Calculated properties

Q: What does PBEsol+DMFT give for NiAs-type vanadium monosulfide (VS) [P6₃/mmc]?
A: The coefficient of the T-linear term in the electronic heat capacity is 6.738 mJ/(mol K²).

Task: estimate the PBEsol+DMFT result for TiAgZnIn [P4mm].
Answer: coefficient of the T-linear term in the electronic heat capacity 7.644 mJ/(mol K²)

Task: estimate the PBEsol+DMFT result for Rh4Pd [Immm].
Answer: coefficient of the T-linear term in the electronic heat capacity 21.000 mJ/(mol K²)

Q: What does PBEsol+DMFT give for a hexagonal Laves phase Fe₂Hf(101̄0) slab (8.4 Å thin film)?
A: The coefficient of the T-linear term in the electronic heat capacity is 56.28 mJ/(mol K²).

Task: estimate the PBEsol+DMFT result for RhCo₇ [Imm2].
Answer: coefficient of the T-linear term in the electronic heat capacity 104.72 mJ/(mol K²)

Q: What does PBEsol+DMFT give for CuMn₄Hf₅ [P4/mmm]?
A: The coefficient of the T-linear term in the electronic heat capacity is 43.65 mJ/(mol K²).

Task: estimate the PBEsol+DMFT result for Mo₃NbTaTi [Cmm2].
Answer: coefficient of the T-linear term in the electronic heat capacity 15.204 mJ/(mol K²)

Task: estimate the PBEsol+DMFT result for AlPtFe₂C [P4/mmm] (cell parameters taken from Fe₂NiAlC).
Answer: coefficient of the T-linear term in the electronic heat capacity 18.400 mJ/(mol K²)

Q: What does PBEsol+DMFT give for PdMo₂Hf₃ [P4/mmm]?
A: The coefficient of the T-linear term in the electronic heat capacity is 13.980 mJ/(mol K²).

Q: What does PBEsol+DMFT give for ZnRh₂Ir [I4/mmm]?
A: The coefficient of the T-linear term in the electronic heat capacity is 7.500 mJ/(mol K²).

Task: estimate the PBEsol+DMFT result for NiSrSe₃ [P6₃mc].
Answer: coefficient of the T-linear term in the electronic heat capacity 10.800 mJ/(mol K²)

Task: estimate the PBEsol+DMFT result for NiPt [Pmmn].
Answer: coefficient of the T-linear term in the electronic heat capacity 17.934 mJ/(mol K²)
Experiment gives Pt0.5Ni0.5 (alloy, disordered fcc, Fm-3m) a Sommerfeld coefficient of 12.81 mJ/(mol K²) (polycrystal, disordered, low-temperature specific heat).

Q: What does PBEsol+DMFT give for AlIrFeNb [F4̄3m]?
A: The coefficient of the T-linear term in the electronic heat capacity is 42.00 mJ/(mol K²).

Task: estimate the PBEsol+DMFT result for W3Mo2C5 [P-6m2].
Answer: coefficient of the T-linear term in the electronic heat capacity 4.19 mJ/(mol K²)

Q: What does PBEsol+DMFT give for ordered Hf₀.₅Zr₀.₅TiCrRu [P4̄m2]?
A: The coefficient of the T-linear term in the electronic heat capacity is 26.752 mJ/(mol K²).

Task: estimate the PBEsol+DMFT result for Al₂NiNd [Cmcm] (-2% uniaxial deformation along [001]).
Answer: coefficient of the T-linear term in the electronic heat capacity 5.604 mJ/(mol K²)

Task: estimate the PBEsol+DMFT result for TiTaSi [P4/mbm] ((1,1) superlattice).
Answer: coefficient of the T-linear term in the electronic heat capacity 4.692 mJ/(mol K²)

Task: estimate the PBEsol+DMFT result for Ru₃Ta [P6₃/mmc].
Answer: coefficient of the T-linear term in the electronic heat capacity 14.284 mJ/(mol K²)

Task: estimate the PBEsol+DMFT result for Zn₇Ti₃Sc₃ [R3m].
Answer: coefficient of the T-linear term in the electronic heat capacity 73.75 mJ/(mol K²)

Task: estimate the PBEsol+DMFT result for Hf2TiCN2 [I4/mmm] (on the lattice of Hf2ZrCN2).
Answer: coefficient of the T-linear term in the electronic heat capacity 4.554 mJ/(mol K²)

Q: What does PBEsol+DMFT give for a RhMnHf₂(110) slab [P4/mmm] (4.5 Å thin film)?
A: The coefficient of the T-linear term in the electronic heat capacity is 45.64 mJ/(mol K²).

Task: estimate the PBEsol+DMFT result for CuNiIr [P3m1] (cell parameters taken from CoNiCu).
Answer: coefficient of the T-linear term in the electronic heat capacity 13.599 mJ/(mol K²)

Task: estimate the PBEsol+DMFT result for InNb₂O₆ [C2/m] (8 GPa).
Answer: coefficient of the T-linear term in the electronic heat capacity 15.471 mJ/(mol K²)

Q: What does PBEsol+DMFT give for Ni₇CuAg₂Ca₂ [Pm]?
A: The coefficient of the T-linear term in the electronic heat capacity is 63.79 mJ/(mol K²).